Computed values

| compound | symmetry | system | functional | remark | result |
|---|---|---|---|---|---|
| GaVO₃ | No. 161 | - | r²SCAN+U | - | max. atomic moment 1.56 Bohr magnetons; magnetization 0.47 T; energy of the lowest non-ferromagnetic order relative to the ferromagnetic state 6 meV per magnetic atom |
| MgTaFe4 | F-43m | - | DFT (r2SCAN) | - | distance between nearest iron atoms 2.40 angstrom; first-neighbor distance r(Mg–Fe) 2.83 angstrom; first-neighbor distance r(Ta–Fe) 2.84 angstrom |
| KPSe2S | Immm | - | r²SCAN+rVV10 | - | zz component of the Se electric-field-gradient tensor in its principal axis system 47.4 ×10²¹ V/m²; ηQ(Se) 0.10; zz component of the S electric-field-gradient tensor in its principal axis system -20.3 ×10²¹ V/m²; ηQ(S) 0.59; absolute value of eQV_zz/h at the sulfur nucleus 34.1 MHz; highest ν_NQR(S) 18.0 MHz |
| TiSn₃O₈ | No. 71 | N_O defect, Wyck. 4h, x/a = 0, y/b = 0.2, z/c = 0.5 | hybrid DFT (HSE06) | - | (+3/+2) level relative to the valence band maximum 0.51 eV; (+3/+2) level's depth below the conduction band minimum 3.27 eV; (0/-1) level relative to the valence band maximum 2.24 eV; (0/-1) level's depth below the conduction band minimum 1.54 eV |
| Fe₃CoGa | No. 8 | - | DFT (r2SCAN) | - | maximum ρλ over the transport axes 13.8 ×10⁻¹⁶ Ω m²; spin polarisation of the current 86 % |
| Ca₄Al₂Si₂O₁₁ | No. 5 | Al_Si defect | r²SCAN with HSE06 band edges | further charges may be stable | zero-phonon line for electron capture in charge state 0 5.48 eV; Franck–Condon shift for electron capture at charge 0 1.32 eV; ⟨ħω⟩ (e⁻ capture, initial q = 0) 67 meV; lower-bound Huang-Rhys factor for capture of an electron by the defect with charge 0 19.6; classical NMP barrier (e⁻ capture, initial charge state 0) 3.29 eV; luminescence band maximum for radiative capture of an electron by the defect with charge 0 4.16 eV |
| Mg₁₀Zn₃In₃ | No. 189 | - | DFT (r2SCAN) | - | zz component of the Zn electric-field-gradient tensor in its principal axis system 2.27 ×10²¹ V/m²; ηQ(Zn) 0.35; absolute value of eQV_zz/h at the zinc nucleus 6.68 MHz; highest ν_NQR(Zn) 1.96 MHz; zz component of the In electric-field-gradient tensor in its principal axis system 8.27 ×10²¹ V/m²; ηQ(In) 0.65 |
| V₃Si on a Si(111) substrate, with segregated La | - | - | r²SCAN with HSE06 band edges | this method failed its lab check | Schottky barrier to the conduction band 0.29 eV; Schottky barrier to the valence band 0.83 eV |
| VRhAuZn | No. 119 | keeping the TaRhAuZn lattice | DFT (LDA) | - | DOS near EF (about ±0.2 eV) 0.930 states/eV per atom; Fermi velocity averaged over the Fermi surface 2.058 10⁵ m/s; near-EF spin polarization 69.26 %; largest single-site spin moment (m_max) 1.297 Bohr magnetons |
| Cu₃HfO₅ | No. 12 | - | DFT (r2SCAN) | - | max. atomic moment 0.54 Bohr magnetons; magnetization 0.00 T; spin polarization ratio at the Fermi energy (absolute value) 0.00 %; energy of the lowest non-ferromagnetic order relative to the ferromagnetic state -69 meV per magnetic atom |
| BaLa₂Sc₂Ru₂As₂O₅ | No. 139 | - | DFT (r2SCAN) | - | logarithmic moment ω_log of the Eliashberg spectral function at the r2SCAN level 11.7 meV; clean-limit London penetration depth (r2SCAN) 128 nm; r2SCAN superconducting coherence length in the clean limit 56 nm; Fermi-surface variation of the superconducting energy gap Δ calculated with r2SCAN 15 %; r2SCAN-calculated λ × mean-squared phonon energy 252 meV² |
| Co5Pt7 | Cm | - | DFT (r2SCAN) | - | density of electronic states at εF 0.61 per eV per atom |